{"formula": "tetragonal Pt12Ni2Ru", "sg": "I4/m, #87", "xc": "SevenNet-0 (machine-learned potential)", "volume of the unit cell (Z = 2) [Å³]": 449.4}
{"formula": "tetragonal KSc2OTe2", "sg": "P4/mmm, #123", "xc": "DFT (PBEsol)", "volume of the unit cell (Z = 1) [Å³]": 148.6}
{"formula": "B2 NiAl", "sg": "Pm-3m, #221", "xc": "GAM", "volume of the unit cell [Å³]": 24.06, "number of atoms in the cell": 2, "volume per atom [Å³]": 12.03}
{"formula": "hexagonal CsSbF6", "sg": "P63mc, #186", "xc": "DFT (PBE)", "volume of the unit cell (Z = 2) [Å³]": 608.0}
{"formula": "tetragonal KScCo2O6", "sg": "P4/mmm, #123", "xc": "DFT (PBEsol)", "volume of the unit cell [Å³]": 100.7, "number of atoms in the cell": 10}
{"formula": "CeIr5", "sg": "P6/mmm", "xc": "MACE-MPA-0 (machine-learned potential)", "volume of the unit cell (6 atoms) [Å³]": 106.3, "volume per atom [Å³]": 17.72}
{"formula": "tetragonal ZrTi3N4", "sg": "P4/mmm, #123", "xc": "DFT (r2SCAN)", "volume of the unit cell [Å³]": 81.96, "number of atoms in the cell": 8}
{"formula": "hexagonal YZrB4", "sg": "P6/mmm, #191", "xc": "PET-OMAD-S (machine-learned potential)", "volume of the unit cell [Å³]": 65.34, "number of formula units Z": 1}
{"formula": "monoclinic W3GaAl3Ge2", "sg": "C2, #5", "xc": "DFT (r2SCAN)", "volume of the unit cell (18 atoms) [Å³]": 269.3}
{"formula": "rhombohedral In5PAsSb3", "sg": "R3m, #160", "xc": "DFT (PBEsol)", "volume of the unit cell (hexagonal axes, 30 atoms) [Å³]": 942.0, "volume per atom [Å³]": 31.40}
{"formula": "K2Ta3Cl9", "sg": "C2/m", "xc": "DFT (r2SCAN)", "volume of the unit cell [Å³]": 1454, "number of formula units Z": 4, "volume per atom [Å³]": 25.97}
{"formula": "BiPSe4", "sg": "Cmcm", "xc": "PET-OMat-S (machine-learned potential)", "volume of the unit cell (24 atoms) [Å³]": 779.7}
{"formula": "orthorhombic SrPtAl2", "sg": "Cmcm, #63", "xc": "DFT (r2SCAN)", "volume of the unit cell [Å³]": 357.3, "number of atoms in the cell": 16, "volume per atom [Å³]": 22.33}
{"formula": "tetragonal Ba4Sb2O", "sg": "I4mm, #107", "xc": "r²SCAN+rVV10", "volume of the unit cell [Å³]": 504.3, "number of formula units Z": 2}
{"formula": "GaAlO3", "sg": "R-3", "xc": "RPBE", "volume of the unit cell (hexagonal axes) [Å³]": 288.9, "number of formula units Z": 6, "volume per atom [Å³]": 9.629}
{"formula": "monoclinic In2AlGaS2TeSe", "sg": "Pm, #6", "xc": "DFT (PBEsol)", "volume of the unit cell [Å³]": 195.7, "number of formula units Z": 1, "volume per atom [Å³]": 24.47}
{"formula": "SnS2", "sg": "Fm-3m", "xc": "PW91", "volume of the unit cell [Å³]": 274.3, "number of atoms in the cell": 12}
{"formula": "orthorhombic FrAuS", "sg": "Cmcm, #63", "xc": "DFT (PBEsol)", "volume of the unit cell (12 atoms) [Å³]": 410.3}
{"formula": "monoclinic K3RbGe2As4", "sg": "Cm, #8", "xc": "MACE-MPA-0 (machine-learned potential)", "volume of the unit cell [Å³]": 642.2, "number of formula units Z": 2}
{"formula": "orthorhombic SrZnO2", "sg": "Pnma, #62", "xc": "rigid-ion Morse (force field)", "volume of the unit cell [Å³]": 222.8, "number of formula units Z": 4}
{"formula": "cubic TaMnRu2", "sg": "Fm-3m, #225", "xc": "DFT (r2SCAN)", "volume of the unit cell [Å³]": 236.2, "number of formula units Z": 4}
{"formula": "Ru2IrCo2", "sg": "Cm", "xc": "PET-OMat-S (machine-learned potential)", "volume of the unit cell [Å³]": 129.2, "number of atoms in the cell": 10, "volume per atom [Å³]": 12.92}
{"formula": "CsCuCrTe2Se", "sg": "P21/m", "xc": "r²SCAN+rVV10", "volume of the unit cell (Z = 2) [Å³]": 345.7}
{"formula": "HfTiO4", "sg": "C2/m", "xc": "MACE-MPA-0 (machine-learned potential)", "volume of the unit cell [Å³]": 325.2, "number of atoms in the cell": 24, "volume per atom [Å³]": 13.55}
{"formula": "tetragonal Ba3LaCu4", "sg": "P4/mmm, #123", "xc": "PET-OMat-S (machine-learned potential)", "volume of the unit cell (8 atoms) [Å³]": 233.4, "volume per atom [Å³]": 29.18}
{"formula": "rhombohedral MgGe(BO3)2", "sg": "R-3, #148", "xc": "DFT (r2SCAN)", "volume of the unit cell (hexagonal axes) [Å³]": 261.0, "number of atoms in the cell": 30, "volume per atom [Å³]": 8.700}
{"formula": "orthorhombic Lu3ScS3O4", "sg": "Amm2, #38", "xc": "DFT (PBEsol)", "volume of the unit cell (Z = 2) [Å³]": 331.6}
{"formula": "AlBN2", "sg": "P3m1", "xc": "SevenNet-l3i5 (machine-learned potential)", "volume of the unit cell (Z = 1) [Å³]": 33.39}
{"formula": "NbVIr2", "sg": "P4/mmm", "xc": "optB88-vdW", "volume of the unit cell (4 atoms) [Å³]": 59.97}
{"formula": "MoB4", "sg": "P63/mmc", "xc": "DFT (r2SCAN)", "volume of the unit cell [Å³]": 82.30, "number of formula units Z": 2}
{"formula": "tetragonal CsKMg2Sb2", "sg": "P4mm, #99", "xc": "vdW-DF2", "volume of the unit cell [Å³]": 224.1, "number of formula units Z": 1, "volume per atom [Å³]": 37.35}
{"formula": "tetragonal KLiS", "sg": "P4/nmm, #129", "xc": "vdW-DF-cx", "volume of the unit cell [Å³]": 129.6, "number of atoms in the cell": 6}